Calculated properties

Ni2PtB in Cmcm | r2SCAN | density of states at the Fermi level with spin-orbit coupling: 0.51 per eV per atom | binding energy per atom relative to free atoms (SOC included): 5.35 eV/atom
Sr2Zn5Sn3 in P4mm | r2SCAN | density of states at the Fermi level with spin-orbit coupling: 0.25 per eV per atom
Ca3AuIn2 in P4/mmm | r2SCAN | density of states at the Fermi level with spin-orbit coupling: 0.50 per eV per atom
La2IrIn in P4/mmm | r2SCAN | density of states at the Fermi level with spin-orbit coupling: 0.65 per eV per atom